We ran r²SCAN on TiTa$_{2}$C$_{2}$ [No. 15] and found that its states at the Fermi level is 0.55 per eV per atom.

We ran r²SCAN on SrAl$_{3}$(BO$_{3}$)$_{4}$ [No. 155] and found that its mean electron mass is 8.70 m_e.

We ran HSE06 on K2In2Te3 [C2/m] and found that its theoretical band gap is 1.63 eV.

When Sc$_{2}$CuAgO$_{4}$ [No. 10] is calculated with BLYP (remark: doubtful: it includes the strain energy of another functional's geometry), the energy of mixing from ScCuO2 and ScAgO2 in the R-3m structure is 15.52 meV/atom.